According to r2SCAN meta-GGA, BaCa2MgPt (P4/mmm) has a resistivity times mean free path along worst axis of 31.1 ×10⁻¹⁶ Ω m² and a spin polarisation of current of 13 %.